Calculated properties

Q: What does r²SCAN+rVV10 give for HfSiTiO<sub>x</sub> glass (Hf:Si:Ti = 58:29:13) (remark: a learned potential made the glass)?
A: The ε<sub>∞</sub> is 3.75 and the static dielectric constant (electronic + ionic) is 14.6.

Task: estimate the r²SCAN+rVV10 result for Si<sub>0.22</sub>Zr<sub>0.18</sub>Zn<sub>0.06</sub>Te<sub>0.54</sub>O<sub>x</sub> glass (remark: a learned potential made the glass).
Answer: ε<sub>∞</sub> 3.75 and static dielectric constant (electronic + ionic) 14.2

Q: What does r²SCAN+rVV10 give for W<sub>0.4</sub>Pb<sub>0.36</sub>Te<sub>0.24</sub>O<sub>x</sub> glass (remark: a learned potential made the glass)?
A: The ε<sub>∞</sub> is 4.27 and the static dielectric constant (electronic + ionic) is 21.1.

Q: What does r²SCAN+rVV10 give for amorphous Ge34Se30Te26S10 (remark: a learned potential made the glass)?
A: The ε<sub>∞</sub> is 9.50 and the static dielectric constant (electronic + ionic) is 14.9.

Task: estimate the r²SCAN+rVV10 result for Ga<sub>0.29</sub>Se<sub>0.29</sub>S<sub>0.24</sub>Sb<sub>0.18</sub> glass (remark: a learned potential made the glass).
Answer: ε<sub>∞</sub> 9.21 and static dielectric constant (electronic + ionic) 17.6

Task: estimate the r²SCAN+rVV10 result for silicon calcium yttrium oxynitride glass (Si<sub>0.66</sub>Ca<sub>0.21</sub>Y<sub>0.13</sub>O<sub>1.07</sub>N<sub>0.437</sub>) (remark: a learned potential made the glass).
Answer: ε<sub>∞</sub> 3.13 and static dielectric constant (electronic + ionic) 9.79

Task: estimate the r²SCAN+rVV10 result for amorphous B50Si50 oxynitride with 10% N (remark: a learned potential made the glass; the cells have voids).
Answer: ε<sub>∞</sub> 2.31 and static dielectric constant (electronic + ionic) 3.96

Task: estimate the r²SCAN+rVV10 result for amorphous Si46C25N19H10 at 2.580 g/cm³ (remark: a learned potential made the glass).
Answer: ε<sub>∞</sub> 6.57 and static dielectric constant (electronic + ionic) 12.1

Q: What does r²SCAN+rVV10 give for amorphous Ge31Se69 (remark: a learned potential made the glass)?
A: The ε<sub>∞</sub> is 6.23 and the static dielectric constant (electronic + ionic) is 8.93.

Q: What does r²SCAN+rVV10 give for La<sub>0.88</sub>Ti<sub>0.12</sub>O<sub>x</sub> glass (remark: a learned potential made the glass)?
A: The ε<sub>∞</sub> is 4.39 and the static dielectric constant (electronic + ionic) is 27.0.